MnMgS2 (No. 12) by DFT (PBE) => volume of the conventional unit cell (8 atoms) 141.0 Å³
IrScNa2O6 (No. 87) by DFT (r2SCAN) => conventional cell volume (Z = 2) 232.6 Å³
Hf2ZrC3 (P21/m) by DFT (r2SCAN) => cell volume 151.8 Å³, number of formula units Z 2
HgCdSSe (P3m1) by DFT (r2SCAN) => volume of the unit cell (8 atoms) 220.4 Å³
CdCoLa2Mg (No. 123) by PET-OMat-S (machine-learned potential) => cell volume V 140.5 Å³, number of formula units Z 1
tetragonal SrZrO3 (I4/mcm) by rigid-ion Morse (force field) => cell volume 282.4 Å³, number of atoms in the cell 20
In3GaAs3Bi (No. 8) by DFT-LDA => volume of the conventional unit cell (Z = 2) 448.1 Å³
Al4Ag (No. 166) by PET-OMAD-S (machine-learned potential) => conventional cell volume (hexagonal axes) 242.8 Å³, number of formula units Z 3
Sr2BN5 (No. 166) by DFT (r2SCAN) => unit-cell volume (hexagonal axes) 435.8 Å³, number of atoms in the cell 24, volume per atom 18.16 Å³
HfCs2I6 (No. 164) by DFT (r2SCAN) => conventional cell volume 410.9 Å³, number of atoms in the cell 9, volume per atom 45.66 Å³
Ta2Nb2P3N (C2) by PET-MAD-S 1.6 (machine-learned potential) => cell volume V 234.5 Å³, number of atoms in the cell 16, volume per atom 14.65 Å³
Ga6InZn (No. 25) by DFT (r2SCAN) => volume of the unit cell 166.1 Å³, number of atoms in the cell 8, volume per atom 20.76 Å³
hexagonal close-packed Nb by DFT-LDA => conventional cell volume 35.22 Å³, number of atoms in the cell 2
AmS3 (No. 11) by r2SCAN+rVV10 => conventional cell volume 188.4 Å³, number of formula units Z 2
Pb3Hg2Te5 (R-3m) by PET-MAD-S 1.6 (machine-learned potential) => unit-cell volume (hexagonal axes, Z = 3) 971.3 Å³, volume per atom 32.38 Å³
Al3P2As (No. 156) by GFN1-xTB (tight binding) => unit cell volume 128.7 Å³, number of formula units Z 1
Mo3Ti2NbN6 (No. 156) by MACE-MPA-0 (machine-learned potential) => volume of the unit cell 122.7 Å³, number of atoms in the cell 12
BiCs3 (No. 194) by DFT (PBEsol) => volume of the unit cell 414.0 Å³, number of atoms in the cell 8
CsTlF3 (C2/m) by r2SCAN+rVV10 => volume of the unit cell 424.6 Å³, number of formula units Z 4
GaZn2Cu5 (No. 139) by PET-OMAD-S (machine-learned potential) => cell volume V 194.2 Å³, number of formula units Z 2, volume per atom 12.14 Å³
TaSn2Pb4AsO13 (No. 5) by r2SCANh => conventional cell volume (Z = 4) 1142 Å³
Be2ZnTe3 (No. 44) by DFT (r2SCAN) => unit-cell volume 293.8 Å³, number of formula units Z 2
zinc blende SnGe by CHGNet 0.3.0 (machine-learned potential) => unit cell volume 243.4 Å³, number of formula units Z 4, volume per atom 30.43 Å³
Al5Ni6Hf2 (No. 200) by DFT (r2SCAN) => unit cell volume (Z = 3) 518.7 Å³
AuFeSr2P2 (No. 187) by hybrid DFT (HSE06) (remark: not the ground state; doubtful) => conventional cell volume 136.6 Å³, number of formula units Z 1
InGdO2 (No. 2) by DFT (r2SCAN) => cell volume 791.5 Å³, number of formula units Z 12
Sr4LaZn (P4/mmm) by DFT (PBEsol) => cell volume V (Z = 1) 238.9 Å³
Rb2PaI2Br4 (I4/mmm) by r2SCAN+rVV10 => cell volume 705.6 Å³, number of formula units Z 2, volume per atom 39.20 Å³
AgMo4 (No. 2) by EAM (force field) => volume of the unit cell (5 atoms) 80.85 Å³
SnRuMg2 (No. 194) by DFT (r2SCAN) => volume of the conventional unit cell (8 atoms) 154.1 Å³
InAuTi6 (No. 200) by DFT (r2SCAN) => unit cell volume (8 atoms) 137.4 Å³
ZnY3Mg3Si2 (No. 189) by DFT (PBEsol) => volume of the conventional unit cell (9 atoms) 188.7 Å³